Computed values

Task: estimate the r2SCAN+rVV10 result for tetragonal AlInAs<sub>2</sub>(100) [zincblende (110)]/zinc-blende zinc telluride (110).
Answer: work of separation W<sub>sep</sub> 1.30 J m⁻², min. cross-interface atomic distance 2.42 Å and interface dipole 0.11 eV

Q: What does HSE06 give for C<sub>9</sub>H<sub>9</sub>N<sub>5</sub>O [P-1, #2]?
A: The computed minimum direct band gap is 2.47 eV and the computed band gap with SOC is 2.47 eV.

Q: What does the RPA on the spins' coupling (on r2SCAN+U's orbitals) give for NaV<sub>4</sub>O<sub>8</sub> [Cm, #8] (remark: too small to rank the orders)?
A: The RPA energy difference ΔE = E(AFM) − E(FM) is 2 meV per magnetic atom.

Q: What does r2SCAN+U+rVV10 give for Tl<sub>2</sub>FeCl<sub>4</sub> [P2<sub>1</sub>, #4] (remark: Some of its fitted couplings may be false, so none of these values can be relied on)?
A: The paramagnetic Curie temperature θ<sub>p</sub> is -4.2 K.

Task: estimate the r2SCAN + spin-orbit coupling result for hole-type charge carriers in gamma-boron.
Answer: peak τ-scaled power factor σS²/τ at 300 K 14 ×10¹⁰ W/(m K² s), peak τ-scaled power factor σS²/τ at 600 K 43 ×10¹⁰ W/(m K² s) and peak τ-scaled power factor σS²/τ at 900 K 80 ×10¹⁰ W/(m K² s)

Task: estimate the HSE06 result for Cu<sub>2</sub>Al<sub>2</sub>SeS<sub>3</sub> [C2, #5] (-1% uniaxial deformation along [010]).
Answer: volume 19.4 Å3/atom

Q: What does r2SCAN give for LaYCu<sub>4</sub> [Immm, #71]?
A: The volume-normalized absorption cross section of a small nanosphere in water (400–700 nm) is 27 μm²/μm³ and the volume-normalized absorption cross section of a small nanosphere in water (700–1350 nm) is 3.3 μm²/μm³.

Task: estimate the r2SCAN+rVV10 result for Mg<sub>2</sub>WSe<sub>4</sub> [Cm, #8].
Answer: crystallographic density D<sub>x</sub> 6.00 g/cm3, energy relative to the most stable decomposition products 60 meV per atom and cohesive energy of the solid 4.31 eV per atom